Compound, Symmetry, Case, Theory, Result
TiTe0.485S1.515, P-3m1, random alloy, r²SCAN+rVV10, mean nearest-neighbour Ti–Te distance 2.77 Å; mean nearest-neighbour Ti–S distance 2.42 Å
BiLaO2Te, I4/mmm, randomly mixed alloy, DFT (r2SCAN), mean nearest-neighbour Bi–O distance 2.32 Å; mean nearest-neighbour La–O distance 2.41 Å
Cu0.25Ag0.75AlS2, I-42d, randomly mixed alloy, DFT (r2SCAN), mean nearest-neighbour Cu–S distance 2.36 Å; mean nearest-neighbour Ag–S distance 2.55 Å
Hf0.5Ti0.5S3, P21/m, randomly mixed alloy, r²SCAN+rVV10, mean nearest-neighbour Hf–S distance 2.61 Å; mean nearest-neighbour Ti–S distance 2.53 Å